Within r²SCAN+rVV10 with HSE06 band edges, Fm-3m K2Pt(111) on Fd-3m Si(100) is found to have a valence offset (film less substrate) of -0.929 eV and a conduction offset (film less substrate) of -0.220 eV. Within r²SCAN+rVV10 with HSE06 band edges, the LaYO3(110)/AlInN2(100) [wurtzite (11-20)] heterointerface is found to have a valence offset (film less substrate) of -1.15 eV and a conduction offset (film less substrate) of 2.69 eV. the InP(110)/AlInP2(100) [zincblende (110)] heterointerface was studied in r²SCAN+rVV10 with HSE06 band edges, where its valence offset (film less substrate) equals 0.26 eV and its conduction offset (film less substrate) equals -0.54 eV. P63/mmc BN(0001) on F-43m ScNiSb(110) was studied in r²SCAN+rVV10 with HSE06 band edges, where its valence offset (film less substrate) equals -3.17 eV and its conduction offset (film less substrate) equals 1.99 eV. Within r²SCAN+rVV10 with HSE06 band edges, the Bi2Te3(0001)/hexagonal ZnS(0001)A [4H polytype] heterointerface is found to have a valence offset (film less substrate) of 1.41 eV and a conduction offset (film less substrate) of -1.77 eV. Within r²SCAN+rVV10 with HSE06 band edges, the ScAlN2(110) [wurtzite (10-10)]/AgSbF6(110) heterointerface is found to have a valence offset (film less substrate) of 1.39 eV and a conduction offset (film less substrate) of 2.27 eV. the trigonal Si3N4(10-10)/cubic LaAlO3(110) heterointerface was studied in r²SCAN+rVV10 with HSE06 band edges, where its valence offset (film less substrate) equals 2.41 eV and its conduction offset (film less substrate) equals 3.68 eV. the ScF3(100)/Cu2CdSnS4(001) heterointerface was studied in r²SCAN+rVV10 with HSE06 band edges, where its valence offset (film less substrate) equals -6.54 eV and its conduction offset (film less substrate) equals 1.18 eV. Within r²SCAN+rVV10 with HSE06 band edges, the ErAuSn(100)/PbS(100) heterointerface (remark: 4f levels left out) is found to have a valence offset (film less substrate) of 1.02 eV and a conduction offset (film less substrate) of 0.601 eV. Within r²SCAN+rVV10 with HSE06 band edges, P42/nmc ZrO2(101) on Pmc21 AlInN2(010) [wurtzite (10-10)] is found to have a valence offset (film less substrate) of -1.57 eV and a conduction offset (film less substrate) of 1.60 eV. Within r²SCAN+rVV10 with HSE06 band edges, the AlInAs2(112) [zincblende (110)]/Ba2BiSbO6(11-20) heterointerface is found to have a valence offset (film less substrate) of 0.96 eV. Within r²SCAN+rVV10 with HSE06 band edges, the CaCO3(10-14)/GaPO4(0001) heterointerface is found to have a valence offset (film less substrate) of 2.01 eV and a conduction offset (film less substrate) of 2.43 eV. Within r²SCAN+rVV10 with HSE06 band edges, the tetragonal HfO2(100)/Lu2O3(110) heterointerface is found to have a valence offset (film less substrate) of 0.111 eV and a conduction offset (film less substrate) of 0.700 eV. the Mg2Sn(111)/trigonal SiO2(01-11) heterointerface, lattice match 4 was studied in r²SCAN+rVV10 with HSE06 band edges, where its valence offset (film less substrate) equals 5.30 eV and its conduction offset (film less substrate) equals -2.53 eV. the Mg4Nb2O9(0001)/CdTe(111)B heterointerface was studied in r²SCAN+rVV10 with HSE06 band edges, where its valence offset (film less substrate) equals -2.80 eV and its conduction offset (film less substrate) equals 1.15 eV. Within r²SCAN+rVV10, the CuAlTe2(110)/CuInSe2(110) heterointerface, lattice match 3 (remark: this method missed its lab check) is found to have a valence offset (film less substrate) of 0.11 eV and a conduction offset (film less substrate) of 1.66 eV. the AlSb(110)/MnPS3(001) heterointerface was studied in r²SCAN+rVV10 with HSE06 band edges, where its valence offset (film less substrate) equals 1.83 eV and its conduction offset (film less substrate) equals 0.393 eV. the SrSe(100)/ZrCoBi(110) heterointerface, lattice match 2 was studied in r²SCAN+rVV10 with HSE06 band edges, where its valence offset (film less substrate) equals -1.81 eV and its conduction offset (film less substrate) equals -0.170 eV. Within r²SCAN+rVV10 with HSE06 band edges, the hexagonal MoS2(0001)/YCuO2(11-20) heterointerface is found to have a valence offset (film less substrate) of -0.240 eV and a conduction offset (film less substrate) of -2.72 eV. the NaBr(100)/SrS2(001) heterointerface, lattice match 2 was studied in r²SCAN+rVV10 with HSE06 band edges, where its valence offset (film less substrate) equals -0.662 eV and its conduction offset (film less substrate) equals 2.30 eV. Within r²SCAN+rVV10 with HSE06 band edges, R-3m Ca2AsI(0001) on F-43m InP(111)A, fit 3 is found to have a valence offset (film less substrate) of 0.984 eV and a conduction offset (film less substrate) of 1.71 eV. Within r²SCAN+rVV10 with HSE06 band edges, the rhombohedral GeTe(11-20)/SrHfO3(010) heterointerface is found to have a valence offset (film less substrate) of 3.30 eV and a conduction offset (film less substrate) of -1.74 eV. P63/mmc BN(0001) on Pna21 ZnCl2(010) was studied in r²SCAN+rVV10 with HSE06 band edges, where its valence offset (film less substrate) equals 2.59 eV and its conduction offset (film less substrate) equals 2.54 eV. the Te(10-10)/LuPO4(100) heterointerface was studied in r²SCAN+rVV10 with HSE06 band edges, where its valence offset (film less substrate) equals 3.38 eV and its conduction offset (film less substrate) equals -4.50 eV. Within r²SCAN+rVV10 with HSE06 band edges, the SrMg2As2(10-11)/SrZn2As2(10-11) heterointerface is found to have a valence offset (film less substrate) of -0.586 eV and a conduction offset (film less substrate) of 0.185 eV. the RbHoO2(0001)/Si(111) heterointerface, lattice match 2 was studied in r²SCAN+rVV10 with HSE06 band edges (remark: 4f levels left out), where its valence offset (film less substrate) equals -0.184 eV and its conduction offset (film less substrate) equals 3.76 eV. the InP(110)/Ba2MgWO6(100) heterointerface, lattice match 3 was studied in r²SCAN+rVV10 with HSE06 band edges, where its valence offset (film less substrate) equals 2.11 eV and its conduction offset (film less substrate) equals -0.800 eV. Within r²SCAN+rVV10 with HSE06 band edges, the BaI2(100)/MoO3(100) heterointerface is found to have a valence offset (film less substrate) of 2.85 eV and a conduction offset (film less substrate) of 3.54 eV. Within r²SCAN+rVV10 with HSE06 band edges, the InN(11-20)/CoCr2O4(100) heterointerface is found to have a valence offset (film less substrate) of 0.13 eV and a conduction offset (film less substrate) of -3.04 eV. Within r²SCAN+rVV10 with dielectric-dependent hybrid r²SCAN band edges, F-43m CdTe(110) on F-43m InSb(110) is found to have a valence offset (film less substrate) of -0.91 eV. When the interface of InSb with CdTe is measured, the valence band offset is 0.87 eV (in size, (100) face, room temperature deposit, not ordered, abrupt interface, soft X-ray photoemission). the Na2O(110)/SrBi2Ta2O9(100) heterointerface was studied in r²SCAN+rVV10 with HSE06 band edges, where its valence offset (film less substrate) equals 0.325 eV and its conduction offset (film less substrate) equals 0.182 eV. Within r²SCAN+rVV10 with HSE06 band edges, P-4m2 AlGaAs2(112) [zincblende (110)] on P21/c La2Si2O7(011) is found to have a valence offset (film less substrate) of 2.64 eV and a conduction offset (film less substrate) of -2.56 eV.